Calculations on Li2O(110) (antifluorite type) covered by Cr(110) with r2SCAN+rVV10 (remark: this method failed a lab check: a work of adhesion's change between two substrates) yield a wetting angle θ of 117 deg.